Computed values

r2SCAN + SOC run on MoV2O8 in C2/m (remark: The undoped crystal's own electrons and holes change the coefficient by 10 μV/K or more up to 10²⁰ per cm³ at 300 K, up to 10²¹ at 600 K and up to 10²¹ at 900 K, and the second set's often at heavier doping and lower temperature too. Those values, of which some even have their sign reversed, hang on the gap, and on giving electrons and holes the same relaxation time. r2SCAN usually makes a gap too narrow) finished: σ/τ at zero doping and T = 300 K = 0.91 ×10¹⁸ per Ω m s, σ/τ at zero doping and T = 600 K = 4.8 ×10¹⁸ per Ω m s, σ/τ at zero doping and T = 900 K = 9.4 ×10¹⁸ per Ω m s
PBEsol run on SnGa4Sb2Te in Fmm2, +0.8% biaxial strain in the (001) plane finished: strain energy per atom = 0.857 meV/atom, average in-plane normal stress (+ tensile, − compressive) = 0.585 GPa
r2SCAN+rVV10 run on OsKCl6 in R-3 finished: dNN(Os–Cl) = 2.30 angstrom, dNN(K–Cl) = 3.33 angstrom
r2SCAN+rVV10 run on Zn3Te2Se in Cc, B_i center finished: binding energy Eb of one inserted B atom = -3.97 eV, volume change on inserting one B atom = 20.7 Å^3, ΔM_tot of the cell on adding one B atom = 1 μ_B
r2SCAN with HSE06 band edges run on La3Pt on an a-HfO2 substrate (remark: a learned potential made the glass; doubtful) finished: hole barrier height = 4.571 eV
r2SCAN run on Pd6Zn5 in I4/mmm finished: average volume per atom = 14.0 Å³/atom
r2SCAN run on ordered Rb0.5K0.5GaH4 in R-3 finished: occupation n_4p per Rb atom = 6.0, VBM-referenced center of mass of the occupied Rb 4p partial DOS = -8.83 eV, occupation n_3p per K atom = 6.0, VBM-referenced center of mass of the occupied K 3p partial DOS = -11.84 eV, occupation n_4s per Ga atom = 0.9, VBM-referenced center of mass of the occupied Ga 4s partial DOS = -5.17 eV
r2SCAN run on GdLi4SbO6 in C2 finished: effective valence band density of states (300 K) = 1.3e+20 cm⁻³, splitting between the top valence band and the next same-spin band = 0.19 eV, energy separation between the spin-up and spin-down valence-band maxima = 0.25 eV
MACE-MPA-0 (machine-learned potential) run on Pd3Ba2 in Immm (remark: without LO-TO splitting) finished: highest-frequency Γ mode without LO–TO splitting = 136 cm⁻¹
AM05 run on Ni4Mn3Cu in Fmm2 finished: net magnetic moment μ = 1.57 μB/atom
r2SCAN+rVV10 run on LiTlBiCl5 in C2/c finished: average Bader volume of Li = 3.7 Å^3, average Bader volume of Tl = 32.9 Å^3, average Bader volume of Bi = 20.2 Å^3, average Bader volume of Cl = 34.6 Å^3
r2SCAN run on IrRu3O8 in Immm finished: shear modulus = 108 GPa, E-modulus = 285 GPa, Poisson coefficient = 0.32, ρ_calc = 8.22 g/cc, B = 261 GPa, universal anisotropic index = 3.2
r2SCAN+rVV10 run on La4SiAs2Se in P2/m finished: Vzz(Si) = 0.71 ×10²¹ V/m², quadrupole asymmetry parameter for silicon = 0.86, Vzz(Se) = -2.04 ×10²¹ V/m², quadrupole asymmetry parameter for selenium = 0.35
r2SCAN run on Na2LiVO4 in Pmn21 finished: theoretical VBM–CBM gap = 4.39 eV
PET-MAD-S 1.6 (machine-learned potential) run on ScInCdAl in Pmmm finished: lowest q = 0 optical phonon frequency ν_opt (minus sign if imaginary) = 85.84 cm⁻¹
TASK run on ordered GaTe0.25Se0.75 in Cm, +2.4% uniaxial strain along [010] finished: hole effective mass mh* harmonically averaged over directions = 0.379 m_0